DFT results

Calculations on Ca2Ni3Ga9 in C2/c with DFT-r2SCAN yield a mean Bader charge (Ca) of 1.29 e, a mean Bader charge (Ni) of -0.56 e and a mean Bader charge (Ga) of -0.10 e.
With DFT-r2SCAN, we obtain for Ta2MnFeIr2Zn2 in P-4m2 a mean Bader charge (Ta) of 1.24 e, a mean Bader charge (Mn) of 0.41 e, a mean Bader charge (Fe) of 0.03 e, a mean Bader charge (Ir) of -1.67 e and a mean Bader charge (Zn) of 0.21 e.
With DFT-r2SCAN, we obtain for CaAg4Si2 in Cmmm a mean Bader charge (Ca) of 1.43 e, a mean Bader charge (Ag) of -0.23 e and a mean Bader charge (Si) of -0.26 e.
With DFT-r2SCAN, we obtain for PtAg3Au4 in Immm a mean Bader charge (Pt) of -0.24 e, a mean Bader charge (Ag) of 0.20 e and a mean Bader charge (Au) of -0.09 e.
Calculations on La2IBr5 in Pm with r2SCAN+rVV10 yield a mean Bader charge (La) of 2.00 e, a mean Bader charge (I) of -0.59 e and a mean Bader charge (Br) of -0.68 e.
With DFT-r2SCAN, we obtain for SrAlP in Pnma a mean Bader charge (Sr) of 1.41 e, a mean Bader charge (Al) of 0.72 e and a mean Bader charge (P) of -2.13 e.
With DFT-r2SCAN, we obtain for Ti3PtO in I4/mcm a mean Bader charge (Ti) of 1.39 e, a mean Bader charge (Pt) of -2.64 e and a mean Bader charge (O) of -1.53 e.
Calculations on CdZnSeS in P3m1 with DFT-r2SCAN yield a mean Bader charge (Cd) of 0.91 e, a mean Bader charge (Zn) of 0.88 e, a mean Bader charge (Se) of -0.84 e and a mean Bader charge (S) of -0.94 e.
With DFT-r2SCAN, we obtain for Rh5PdGa4 in P4/mmm a mean Bader charge (Rh) of -0.54 e, a mean Bader charge (Pd) of -0.10 e and a mean Bader charge (Ga) of 0.70 e.
With DFT-r2SCAN, we obtain for Zr2CoPdZn in P2_1/m a mean Bader charge (Zr) of 1.49 e, a mean Bader charge (Co) of -1.23 e, a mean Bader charge (Pd) of -1.56 e and a mean Bader charge (Zn) of -0.19 e.
With DFT-r2SCAN, we obtain for MgAu5Zn6 in Immm a mean Bader charge (Mg) of 1.61 e, a mean Bader charge (Au) of -0.83 e and a mean Bader charge (Zn) of 0.43 e.
Calculations on RbSm2CuSe4 in Cmcm with r2SCAN+rVV10 yield a mean Bader charge (Rb) of 0.80 e, a mean Bader charge (Sm) of 1.86 e, a mean Bader charge (Cu) of 0.34 e and a mean Bader charge (Se) of -1.21 e.